With r²SCAN+rVV10 shifted to the HSE06 gap, we obtain for K₃PaSn₂Te₆ (C2/m) a calculated onset above band gap of 0.34 eV, an onset of direct absorption at 10 per μm of 2.14 eV, a direct absorption at 589 nm of 8.3 per μm and an efficiency of an ideal solar cell 0.5 μm thick by direct absorption of 20.7 %.
With r²SCAN+rVV10 shifted to the HSE06 gap, we obtain for Na₂CaCdSb₂ (Pmc2₁) a calculated onset above band gap of 0.17 eV, an onset of direct absorption at 10 per μm of 2.06 eV, a direct absorption at 589 nm of 11 per μm and an efficiency of an ideal solar cell 0.5 μm thick by direct absorption of 25.8 %.
Calculations on C16H13ClFN3O2S (P-1) with r²SCAN+rVV10 shifted to the HSE06 gap yield a calculated onset above band gap of 0.22 eV, an onset of direct absorption at 10 per μm of 2.97 eV, a direct absorption at 589 nm of 0.00 per μm and an efficiency of an ideal solar cell 0.5 μm thick by direct absorption of 7.4 %.
With r²SCAN shifted to the HSE06 gap, we obtain for BaAu2P4 (Fddd) a calculated onset above band gap of 0.63 eV, an onset of direct absorption at 10 per μm of 2.00 eV, a direct absorption at 589 nm of 16 per μm and an efficiency of an ideal solar cell 0.5 μm thick by direct absorption of 13.5 %.
Calculations on TlLaI (P3̄m1) with r²SCAN shifted to the HSE06 gap + SOC yield a calculated onset above band gap of 0.54 eV, an onset of direct absorption at 10 per μm of 1.40 eV, a direct absorption at 589 nm of 35 per μm and an efficiency of an ideal solar cell 0.5 μm thick by direct absorption of 7.4 %.
Calculations on Ag2CdSnSe2S2 (C2) with r²SCAN+rVV10 shifted to the HSE06 gap yield a calculated onset above band gap of 0.03 eV, an onset of direct absorption at 10 per μm of 2.27 eV, a direct absorption at 589 nm of 8.3 per μm and an efficiency of an ideal solar cell 0.5 μm thick by direct absorption of 30.3 %.
Calculations on AgS₂O₆F₂ (silver(II) fluorosulfate) (P1̄) with r²SCAN+rVV10 shifted to the HSE06 gap yield a calculated onset above band gap of 0.04 eV, an onset of direct absorption at 10 per μm of 2.26 eV, a direct absorption at 589 nm of 0.00 per μm and an efficiency of an ideal solar cell 0.5 μm thick by direct absorption of 17.2 %.
Calculations on GdBiCr2O8 (Imm2) with r²SCAN+U shifted to the HSE06 gap yield a calculated onset above band gap of 0.05 eV, an onset of direct absorption at 10 per μm of 2.01 eV, a direct absorption at 589 nm of 16 per μm and an efficiency of an ideal solar cell 0.5 μm thick by direct absorption of 22.5 %.
Calculations on Ba₂NiPoO₆ (C2/m) with r²SCAN+U shifted to the HSE06 gap yield a calculated onset above band gap of 0.34 eV, an onset of direct absorption at 10 per μm of 2.92 eV, a direct absorption at 589 nm of 0.00 per μm and an efficiency of an ideal solar cell 0.5 μm thick by direct absorption of 11.7 %.
Calculations on RbNaPuS₃ (P2₁/m) with r²SCAN+rVV10 shifted to the HSE06 gap yield a calculated onset above band gap of 0.06 eV, a direct absorption at 589 nm of 6.7 per μm and an efficiency of an ideal solar cell 0.5 μm thick by direct absorption of 28.4 %.
With r²SCAN+U shifted to the HSE06 gap, we obtain for Na₂NiAlO₄ (P2/m) a calculated onset above band gap of 0.24 eV, an onset of direct absorption at 10 per μm of 2.18 eV, a direct absorption at 589 nm of 0.00 per μm and an efficiency of an ideal solar cell 0.5 μm thick by direct absorption of 17.2 %.
With r²SCAN+U+rVV10 shifted to the HSE06 gap, we obtain for Fr₂NiCl₅ (P4/mmm) a calculated onset above band gap of 0.12 eV, an onset of direct absorption at 10 per μm of 2.06 eV, a direct absorption at 589 nm of 10 per μm and an efficiency of an ideal solar cell 0.5 μm thick by direct absorption of 22.7 %.
Calculations on MnHfSe₃ (Ama2) with r²SCAN+rVV10 shifted to the HSE06 gap yield a calculated onset above band gap of 0.47 eV, an onset of direct absorption at 10 per μm of 2.41 eV, a direct absorption at 589 nm of 3.2 per μm and an efficiency of an ideal solar cell 0.5 μm thick by direct absorption of 19.4 %.
Calculations on Cs₃KAu₂O (Immm) with r²SCAN shifted to the HSE06 gap yield a calculated onset above band gap of 0.68 eV, an onset of direct absorption at 10 per μm of 3.30 eV, a direct absorption at 589 nm of 2.1 per μm and an efficiency of an ideal solar cell 0.5 μm thick by direct absorption of 15.2 %.
Calculations on Nb₃SBrCl₆ (P3m1) with r²SCAN+rVV10 shifted to the HSE06 gap yield a calculated onset above band gap of 0.00 eV, an onset of direct absorption at 10 per μm of 1.90 eV, a direct absorption at 589 nm of 11 per μm and an efficiency of an ideal solar cell 0.5 μm thick by direct absorption of 28.3 %.
Calculations on Bi₂CuScS₅ (Cmc2₁) with r²SCAN shifted to the HSE06 gap yield a calculated onset above band gap of 0.36 eV, an onset of direct absorption at 10 per μm of 2.67 eV, a direct absorption at 589 nm of 1.4 per μm and an efficiency of an ideal solar cell 0.5 μm thick by direct absorption of 17.4 %.
Calculations on Ba3SmRu2O9 (P63/mmc) with r²SCAN shifted to the HSE06 gap (remark: 4f levels left out) yield a calculated onset above band gap of 0.26 eV, an onset of direct absorption at 10 per μm of 1.95 eV, a direct absorption at 589 nm of 9.4 per μm and an efficiency of an ideal solar cell 0.5 μm thick by direct absorption of 22.3 %.
With r²SCAN+U shifted to the HSE06 gap, we obtain for Sr₂LaV₃O₉ (C2/m) a calculated onset above band gap of 0.38 eV, an onset of direct absorption at 10 per μm of 1.74 eV, a direct absorption at 589 nm of 30 per μm and an efficiency of an ideal solar cell 0.5 μm thick by direct absorption of 22.1 %.
With r²SCAN+rVV10 shifted to the HSE06 gap, we obtain for Sr3Ge2As4 (P21/c) a calculated onset above band gap of 0.27 eV, an onset of direct absorption at 10 per μm of 1.96 eV, a direct absorption at 589 nm of 16 per μm and an efficiency of an ideal solar cell 0.5 μm thick by direct absorption of 24.5 %.
Calculations on Cs₂KPaSe₄ (P2/m) with r²SCAN+rVV10 shifted to the HSE06 gap yield a calculated onset above band gap of 0.34 eV, an onset of direct absorption at 10 per μm of 3.04 eV, a direct absorption at 589 nm of 0.00 per μm and an efficiency of an ideal solar cell 0.5 μm thick by direct absorption of 9.8 %.
With r²SCAN+rVV10 shifted to the HSE06 gap, we obtain for CsAg5Te3 (P42/mnm) a calculated onset above band gap of 0.26 eV, an onset of direct absorption at 10 per μm of 1.98 eV, a direct absorption at 589 nm of 13 per μm and an efficiency of an ideal solar cell 0.5 μm thick by direct absorption of 13.6 %.
Calculations on Ag₃CuSe₂ (Ibam) with r²SCAN shifted to the HSE06 gap yield a calculated onset above band gap of 0.65 eV, an onset of direct absorption at 10 per μm of 1.99 eV, a direct absorption at 589 nm of 14 per μm and an efficiency of an ideal solar cell 0.5 μm thick by direct absorption of 16.0 %.
With r²SCAN+rVV10 shifted to the HSE06 gap, we obtain for TlCuOsCl₆ (C2) a calculated onset above band gap of 0.08 eV, an onset of direct absorption at 10 per μm of 1.02 eV and an efficiency of an ideal solar cell 0.5 μm thick by direct absorption of 24.9 %.
With r²SCAN shifted to the HSE06 gap, we obtain for MnGa₂AlS₆ (C2/c) a calculated onset above band gap of 0.13 eV, an onset of direct absorption at 10 per μm of 2.31 eV, a direct absorption at 589 nm of 8.5 per μm and an efficiency of an ideal solar cell 0.5 μm thick by direct absorption of 26.2 %.
With r²SCAN+rVV10 shifted to the HSE06 gap, we obtain for C₁₂H₈CoN₂O₆ (C2/c) a calculated onset above band gap of 0.02 eV, an onset of direct absorption at 10 per μm of 2.65 eV, a direct absorption at 589 nm of 0.00 per μm and an efficiency of an ideal solar cell 0.5 μm thick by direct absorption of 10.7 %.
Calculations on Y₂Si₉B₃₆C (Cm) with r²SCAN shifted to the HSE06 gap yield a calculated onset above band gap of 0.34 eV, an onset of direct absorption at 10 per μm of 3.03 eV, a direct absorption at 589 nm of 0.072 per μm and an efficiency of an ideal solar cell 0.5 μm thick by direct absorption of 13.8 %.
With r²SCAN+rVV10 shifted to the HSE06 gap, we obtain for LiTlSnS2 (C2/m) a calculated onset above band gap of 0.02 eV, an onset of direct absorption at 10 per μm of 2.04 eV, a direct absorption at 589 nm of 12 per μm and an efficiency of an ideal solar cell 0.5 μm thick by direct absorption of 28.3 %.